Computed values

Within r2SCAN+rVV10, P-4m2 InGaSb2(100) [zincblende (110)] on Pmn21 AgCd2GaS4(100) is found to have a work of separation of 0.49 J/m², a shortest distance across of 2.38 Å and an interface dipole of -0.47 eV.
Within r2SCAN+rVV10, TiN(001) on Ta2O5(110) (B-type pentoxide structure) (remark: this method failed a lab check: a work of adhesion's change between two substrates) is found to have a work of separation of 1.28 J/m², a work of adhesion (at most twice the metal's surface energy) of 1.28 J/m² and a contact angle of 106 degrees.
Within r2SCAN+rVV10, R-3m SmSI(0001) on P63mc BeO(10-10) is found to have a work of separation of 0.25 J/m², a shortest distance across of 3.40 Å and an interface dipole of -0.05 eV.
Within r2SCAN+rVV10, R-3c CaCO3(10-14) on Cmce FeSi2(010) is found to have a work of separation of 0.572 J/m², a shortest distance across of 2.09 Å and an interface dipole of -0.756 eV.
R3m NiS(11-20) on Pnnm Zr2Se(100) was studied in r2SCAN+rVV10, where its work of separation equals 2.15 J/m², its shortest distance across equals 2.41 Å and its contact potential equals 1.71 eV.
Within r2SCAN+rVV10, Pnma ZrGe(110) on I4/mmm ZrAl3(001) is found to have a work of separation of 2.19 J/m², a shortest distance across of 2.51 Å and a contact potential of -0.28 eV.
I4/mmm KrF2(211) on I4/mmm XeF2(110) was studied in r2SCAN+rVV10, where its work of separation equals 0.13 J/m², its shortest distance across equals 2.92 Å and its interface dipole equals -0.04 eV.
Within r2SCAN+rVV10, F-43m GaAs(110) on Fm-3m Rb2S(110) is found to have a work of separation of 0.637 J/m², a shortest distance across of 2.32 Å and an interface dipole of 3.02 eV.
P42/mnm MnF2(100) on Amm2 BaTiO3(010) was studied in r2SCAN+rVV10, where its work of separation equals 1.52 J/m², its shortest distance across equals 1.91 Å and its interface dipole equals 0.941 eV.
Within r2SCAN+rVV10, R-3c AlF3(11-20) on P21/c La2SiO5(100) is found to have a work of separation of 1.01 J/m², a shortest distance across of 1.77 Å and an interface dipole of 3.18 eV.
P6/mmm NbB2(10-11) on P63/mmc Al5C3N(0001) was studied in r2SCAN+rVV10 (remark: this method failed a lab check: work of separation), where its work of separation equals 1.50 J/m².
Within r2SCAN+rVV10, Im-3m Mo(110) on R-3m RbNdO2(10-14) (remark: this method failed a lab check: work of separation) is found to have a work of separation of 1.17 J/m².